When P-4m2 AlInAs2(100) [zincblende (110)] on P-4m2 InGaP2(100) [zincblende (110)] is calculated with r²SCAN+rVV10 with dielectric-dependent hybrid r²SCAN band edges (remark: not checked against measurements), the valence-band edge of AlInAs2 above that of InGaP2 is 0.25 eV and the conduction-band edge of AlInAs2 above that of InGaP2 is -0.05 eV. We ran r²SCAN+rVV10 with HSE06 band edges on a TiO2(100) (P42/mnm)/orthorhombic SnS(100) heterostructure and found that its valence-band edge of TiO2 above that of SnS is -2.99 eV and its conduction-band edge of TiO2 above that of SnS is -0.845 eV. When a tetragonal Si3Ge(112) [diamond structure (110)]/tetragonal AlGaAs2(112) [zincblende (110)] heterostructure is calculated with r²SCAN+rVV10 with HSE06 band edges (remark: not checked against measurements), the valence-band edge of Si3Ge above that of AlGaAs2 is 0.33 eV and the conduction-band edge of Si3Ge above that of AlGaAs2 is -0.59 eV. We ran r²SCAN+rVV10 with HSE06 band edges on a cubic GaAs(110)/cubic PbTiO3(110) heterostructure and found that its valence-band edge of GaAs above that of PbTiO3 is 2.26 eV and its conduction-band edge of GaAs above that of PbTiO3 is 0.859 eV. We ran r²SCAN+rVV10 with HSE06 band edges on R-3m RbNdSe2(10-14) on P63/mmc BaAgSb(11-20) (remark: 4f levels left out) and found that its valence-band edge of RbNdSe2 above that of BaAgSb is -2.05 eV and its conduction-band edge of RbNdSe2 above that of BaAgSb is 0.108 eV. When a rhombohedral CaSnF6(01-12)/tetragonal AgAlS2(110) heterostructure is calculated with r²SCAN+rVV10 with HSE06 band edges, the valence-band edge of CaSnF6 above that of AgAlS2 is -5.20 eV and the conduction-band edge of CaSnF6 above that of AgAlS2 is -0.42 eV. When a cubic Rb2S(110)/orthorhombic Sr3P4(010) heterostructure is calculated with r²SCAN+rVV10 with HSE06 band edges, the valence-band edge of Rb2S above that of Sr3P4 is -1.20 eV and the conduction-band edge of Rb2S above that of Sr3P4 is 0.26 eV. We ran r²SCAN+rVV10 with HSE06 band edges on an orthorhombic Y3TaO7(100)/cubic CdS(110) heterostructure and found that its valence-band edge of Y3TaO7 above that of CdS is -0.645 eV and its conduction-band edge of Y3TaO7 above that of CdS is 2.31 eV. When an orthorhombic LaAsTe(101)/tetragonal BaTe3(100) heterostructure is calculated with r²SCAN+rVV10 with HSE06 band edges, the valence-band edge of LaAsTe above that of BaTe3 is 0.45 eV and the conduction-band edge of LaAsTe above that of BaTe3 is -0.47 eV. When I-42d ZnGeP2(110) on Fm-3m KBr(110) is calculated with r²SCAN+rVV10 with HSE06 band edges, the valence-band edge of ZnGeP2 above that of KBr is 2.33 eV and the conduction-band edge of ZnGeP2 above that of KBr is -1.32 eV. We ran r²SCAN+rVV10 with HSE06 band edges on a tetragonal CuPN2(101)/cubic IrAs3(100) heterostructure and found that its valence-band edge of CuPN2 above that of IrAs3 is -1.65 eV and its conduction-band edge of CuPN2 above that of IrAs3 is 0.91 eV. We ran r²SCAN+rVV10 with dielectric-dependent hybrid r²SCAN band edges on a tetragonal InGaP2(112) [zincblende (110)]/cubic Si(110) heterostructure, fit 2 (remark: not checked against measurements) and found that its valence-band edge of InGaP2 above that of Si is -0.28 eV and its conduction-band edge of InGaP2 above that of Si is 0.50 eV. We ran r²SCAN+rVV10 with HSE06 band edges on a tetragonal MnO2(100)/tetragonal BaTiO3(100) heterostructure and found that its valence-band edge of MnO2 above that of BaTiO3 is 0.195 eV and its conduction-band edge of MnO2 above that of BaTiO3 is -1.31 eV. When a cubic NaCl(100)/orthorhombic Ca2SnO4(010) heterostructure, fit 3 is calculated with r²SCAN+rVV10 with HSE06 band edges, the valence-band edge of NaCl above that of Ca2SnO4 is -0.698 eV and the conduction-band edge of NaCl above that of Ca2SnO4 is 1.51 eV. When a tetragonal CuGaSe2(101)/cubic GeTe(110) heterostructure is calculated with r²SCAN+rVV10 with HSE06 band edges, the valence-band edge of CuGaSe2 above that of GeTe is -0.97 eV and the conduction-band edge of CuGaSe2 above that of GeTe is 0.11 eV. We ran r²SCAN+rVV10 with HSE06 band edges on a tetragonal ZrO2(101)/hexagonal MoS2(0001) heterostructure and found that its valence-band edge of ZrO2 above that of MoS2 is -2.47 eV and its conduction-band edge of ZrO2 above that of MoS2 is 1.78 eV.